Calculations on Cu2ZnAsS4 (space group I-42m) with DFT-r2SCAN yield a bare conduction-electron plasma energy Ep of 1.99 eV, a minimum Drude plasma frequency over polarization directions of 1.41 eV, a position of the lowest plasmon resonance of 18.85 eV, an interband transition threshold of 0.42 eV, a solar-weighted absorptance of an optically thick sample of 71 % and a luminous transmittance T_lum for a 10 nm thin film of 51 %.

Calculations on Hf₄PdZn₃ (space group P4/mmm) with DFT-r2SCAN yield a bare conduction-electron plasma energy Ep of 3.00 eV, a minimum Drude plasma frequency over polarization directions of 2.16 eV, a position of the lowest plasmon resonance of 15.71 eV, a localised surface plasmon Q factor (−ε1/ε2) for 633 nm light of 0.09, a solar-weighted absorptance of an optically thick sample of 43 % and a luminous transmittance T_lum for a 10 nm thin film of 22 %.